Simulation summary

LDA gives the (010) surface of Co3Pt3Ni2 in No. 71 (9.3 Å slab) a work function of 5.1 eV.
r²SCAN gives the (01-11) surface of CoNi8 in No. 164 a work function of 4.7 eV.